Simulation summary

monoclinic Li₅Mg₂Ag₅ (#12) was studied in r2SCAN, where its resistivity times mean free path along worst axis equals 14.5 ×10⁻¹⁶ Ω m².

cubic YFeF₆ (#225) was studied in r2SCAN+U, where its net moment equals 0.0 μB per atom.

Ba2HfS4 (Pnma) was studied in r2SCAN+rVV10, where its electrons per atom (filled shells, Ba 5p) equals 6.0, its band centre from the valence band top (filled shells, Ba 5p) equals -12.10 eV, its electrons per atom (filled shells, Hf 5d) equals 2.9, its electrons per atom (filled shells, S 3p) equals 5.0 and its band centre from the valence band top (filled shells, S 3p) equals -1.52 eV.

Fe2CoPdPt4 (P4mm) was studied in r2SCAN, where its shear modulus equals 85.7 GPa, its Young's modulus equals 228 GPa, its Poisson ratio equals 0.33, its density equals 15.6 g/cm³, its hydrostatic bulk modulus equals 221 GPa and its universal anisotropy index equals 0.90.

Ba2CuF6 (Cmce) was studied in r2SCAN+U+rVV10, where its shear modulus equals 27 GPa and its Young's modulus equals 71 GPa.

The Nᵢ defect in monoclinic HgZn₂Te₃ (#9) was studied in the study of a defect in DD-RSH-CAM (with r2SCAN+rVV10's lattice and size correction), where its defect's acceptor level by DD-RSH-CAM, above the valence-band top equals 1.43 eV and its defect's deepest level by DD-RSH-CAM, from the nearer band edge equals 0.38 eV.

Within HSE06, ZnGaAlGeN4 (Pc) is found to have a computed band gap of 3.7 eV.

tetragonal Hf₂Ni₄AlSi₃ (#115) was studied in r2SCAN, where its states at Fermi level with spin-orbit coupling equals 0.48 per eV per atom and its cohesive energy with spin-orbit coupling equals 5.53 eV/atom.

tetragonal HfZn₂Si (#123) was studied in PET-OMat-S (machine-learned potential), where its lowest optical phonon at the zone centre (negative if imaginary) equals 100.2 cm⁻¹.

Within r2SCAN, tetragonal YSc₂InO (#123) is found to have a bulk modulus of 98 GPa.

The (111) facet of cubic LiTaMnH₆ (#216) was studied in r2SCAN, where its surface energy equals 0.6 J/m².

Within r2SCAN, Ti3V2B6 (Cmmm) is found to have a states at the Fermi level per eV per atom of its element (Ti 3d) of 0.59, a states at the Fermi level per eV per atom of its element (V 3d) of 1.07 and a states at the Fermi level per eV per atom of its element (B 2p) of 0.062.

Within HSE06, SrMgCrF7 (P21/c) is found to have a free path beyond which half of the heat is carried at 300 K by the Boltzmann equation in HSE06 of 2.5 nm and a share of the heat-carrying phonons' scattering that is by four-phonon collisions at 300 K by the Boltzmann equation in HSE06 of 17.0 %.

Within mBJ, tetragonal PbTiO₃ (#99) is found to have a median energy of the optical transitions of 7.099 eV.

Within PBEsol, orthorhombic Pd₂InHf (#65) is found to have a density of states within about 0.4 eV of the Fermi level of 0.495 states/eV per atom.

The (0001) facet of rhombohedral Sc₂Pd₂Sn (#166) (14.7 Å thin film) was studied in r2SCAN, where its mean distance to the nearest neighbour equals 2.764 Å, its distance between the film's outermost nuclei equals 13.25 Å and its shortest distance between two atoms equals 2.731 Å.

Within r2SCAN+U, the (110) surface of SrMnO3 (C2221) (ending in Sr over O) is found to have a surface energy of 1.0 J/m².

the Cu₂ZnSiTe₄(001) [I-42m]/Al₄CO₄(010) [Cmc2₁] interface was studied in r2SCAN+rVV10 with HSE06 band edges, where its valence offset (film less substrate) equals 4.22 eV and its conduction offset (film less substrate) equals -0.11 eV.

Within MACE-MPA-0 (machine-learned potential), tetragonal Sc₅Bi₄Se (#139) is found to have an elastic constant C44 of 27.27 GPa, a Poisson's ratio (Hill average) of 0.255, a longitudinal speed of sound in a polycrystal of 3.841 km/s, a transverse speed of sound in a polycrystal of 2.203 km/s and an elastic Debye temperature of 245.8 K.

Within HSE06, monoclinic RbVP₂O₇ (#14) is found to have a computed least direct gap of 3.20 eV.

Within SCAN, CrB-type YSi (#63) is found to have a volume of 22 Å³ per atom.

Within r2SCAN, rhombohedral HgAsP (#160) is found to have a powder d of 62.8 pm/V, a largest d with pump and harmonic polarised alike of 90.0 pm/V and a Miller ratio of 0.036 pm/V.

Within r2SCAN, Fe4Pt4Pd2MnNi5 (P2/m) is found to have a volume of 13 Å³ per atom.

The (010) facet of orthorhombic Ca₂CdBi₂ (#36) (17.5 Å thin film) was studied in HSE06, where its surface ionization energy equals 3.3 eV.

Hg(NO3)I (Pnma) was studied in HSE06, where its computed least direct gap equals 3.65 eV, its computed band gap with spin-orbit coupling equals 3.60 eV and its computed least direct gap with spin-orbit coupling equals 3.60 eV.

Within HSE06, monoclinic C₁₂H₁₆ClN (#4) is found to have a computed least direct gap of 5.57 eV and a computed band gap with spin-orbit coupling of 5.49 eV.

Within HSE06 + SOC, tetragonal ordered Sn₀.₈Ge₀.₂Te (#79) is found to have a undoped conductivity over relaxation time (a, 300 K) of 0.0041 ×10¹⁸ per Ω m s, a undoped conductivity over relaxation time (a, 600 K) of 0.37 ×10¹⁸ per Ω m s, a undoped conductivity over relaxation time (a, 900 K) of 2.4 ×10¹⁸ per Ω m s, a undoped conductivity over relaxation time (c, 300 K) of 0.0020 ×10¹⁸ per Ω m s, a undoped conductivity over relaxation time (c, 600 K) of 0.17 ×10¹⁸ per Ω m s and a undoped conductivity over relaxation time (c, 900 K) of 1.1 ×10¹⁸ per Ω m s.

Within PBEsol, hexagonal LaPtSn (#187) (under biaxial strain of -3.6% in the (11-20) plane) is found to have a lowest optical phonon at the zone centre (negative if imaginary) of 85.77 cm⁻¹.

Within r2SCAN+U, orthorhombic RaNiF₄ (#36) is found to have a nearest neighbours (Ni–F) of 1.95 Å and a nearest neighbours (Ra–F) of 2.71 Å.

Within PBEsol, tetragonal MgMnCu₄Zn₂ (#123) (under biaxial strain of -3% in the (100) plane) is found to have a volume of 12 Å³ per atom.

BeB2S4 (I-4) was studied in r2SCAN, Reuss's bound at 300 K, where its Reuss bulk modulus at 300 K by r2SCAN equals 92.6 GPa.

Within r2SCAN, trigonal Mg₃Ga₃Si₂TaO₁₄ (#150) (remark: without LO-TO splitting) is found to have a top optical phonon of 1021 cm⁻¹.